Computed values

When Ag3VS2Te2 [Cmm2] is calculated with DFT (PBEsol), the volume is 28 A^3/atom.